Computed values

Ca₃PbPd₃Tl₂ in Amm2 was studied in r2SCAN, where its lightness in the CIE L*a*b* color space equals 83, its a* coordinate in CIELAB color space equals 1, its CIELAB b* equals 9 and its CIE 1976 a,b chroma equals 9. Within r2SCAN+rVV10, Se₄SnZn₂ in I4̄ is found to have an energy above the ground-state hull of 27 meV per atom, a cohesive energy (E_coh) of 3.16 eV per atom, a density of 5.35 g/cc and a DFT+SOC formation energy of -0.634 eV per atom. Within r2SCAN, AlAu₅Sr in I4̄m2 is found to have a 400–700 nm absorption cross section per volume of a sphere in water in the small-particle limit of 22 μm²/μm³ and a 700–1350 nm absorption cross section per volume of a sphere in water in the small-particle limit of 4.4 μm²/μm³. CaZrO₃ (calcium zirconium oxide) in R3c was studied in r2SCAN, where its elastic modulus c11 equals 292 GPa, its elastic modulus c12 equals 127 GPa, its elastic modulus c13 equals 98.4 GPa, its elastic modulus c33 equals 202 GPa, its elastic modulus c44 equals 78.1 GPa and its elastic modulus c14 equals 3.8 GPa.